## CH2ClI in Pna21, (001)-plane biaxial strain: +0.5%
r²SCAN+D3(BJ) results
d_max from Cl to its first coordination shell: 1.770 angstrom